First-principles data

Within r2SCAN+rVV10 with HSE06 band edges, F-43m SiC(110) on F-43m CdSe(110) is found to have a ΔE_v (SiC relative to CdSe) of 0.01 eV and a ΔE_c (SiC relative to CdSe) of 0.84 eV.
Sb2S3 (100) on hexagonal Si3N4 (10-10) was studied in r2SCAN+rVV10 with HSE06 band edges, where its ΔE_v (Sb2S3 relative to Si3N4) equals 0.36 eV and its ΔE_c (Sb2S3 relative to Si3N4) equals -3.65 eV.
Within r2SCAN+rVV10 with HSE06 band edges, CaHBr (001) on GaAs (110) is found to have a ΔE_v (CaHBr relative to GaAs) of -2.37 eV and a ΔE_c (CaHBr relative to GaAs) of 1.48 eV.
Within r2SCAN+rVV10 with HSE06 band edges, Sb2Se3 (100) on Bi2Al4O9 (010) is found to have a ΔE_v (Sb2Se3 relative to Bi2Al4O9) of 1.27 eV and a ΔE_c (Sb2Se3 relative to Bi2Al4O9) of -1.25 eV.